Computed values

## tetragonal Cu2La3O8Y (space group P4mm, tetragonal)
r2SCAN meta-GGA results
in-plane (ab) hole effective mass: 0.35 m_0